According to PBE, orthorhombic MnO2 [Pmmn] has a volume of the conventional unit cell (6 atoms) of 72.60 Å³.
At the HSE06 level, SrW2O6 [C2/m] shows a unit cell volume (Z = 2) of 251.8 Å³.
At the LAK level, monoclinic Ag2In2GeSe6 [Cc] shows a unit cell volume of 1264 Å³, a number of atoms in the cell of 44 and a volume per atom of 28.72 Å³.
According to PBEsol, CdGeP2 [R3m] has a cell volume V (hexagonal axes) of 273.6 Å³ and a number of formula units Z of 3.
According to r2SCAN, chalcopyrite CuAlSe2 [I-42d] has a unit-cell volume of 345.8 Å³ and a number of atoms in the cell of 16.
According to r2SCAN, orthorhombic NbRuCuAl [Pmmm] has a unit cell volume (Z = 1) of 57.93 Å³.
According to HSE06, cubic TaN [Pm-3m] has a unit cell volume of 75.16 Å³ and a number of atoms in the cell of 6.
At the rev-vdW-DF2 level, Sn4S2SeTe [Pm] shows a unit cell volume (16 atoms) of 442.1 Å³.
According to r2SCAN, orthorhombic BaCu2SnSe4 [Ama2] has a unit cell volume (32 atoms) of 854.1 Å³.
At the r2SCAN+rVV10 level, Ca3PF3 [Pm-3m] shows a cell volume (7 atoms) of 144.5 Å³.
At the r2SCAN level, cryolite-type Na3ScF6 shows a volume of the conventional unit cell of 255.9 Å³, a number of formula units Z of 2 and a volume per atom of 12.79 Å³.
At the PBEsol level, LiGeSe [P-3m1] shows a volume of the unit cell (6 atoms) of 133.3 Å³.
According to r2SCAN+D3(BJ)-ATM, monoclinic C4H9NO4Se [Pc] has a volume of the conventional unit cell of 370.3 Å³ and a number of atoms in the cell of 38.
According to r2SCAN+rVV10, Mn5Si3-type Y5Si3 has a cell volume of 392.8 Å³, a number of formula units Z of 2 and a volume per atom of 24.55 Å³.
According to r2SCAN, trigonal TlScMo2O8 [P-3m1] has a volume of the conventional unit cell of 217.3 Å³, a number of formula units Z of 1 and a volume per atom of 18.11 Å³.
At the r2SCAN level, orthorhombic PtSiGe [Pmn2_1] shows a volume of the unit cell of 101.0 Å³ and a number of formula units Z of 2.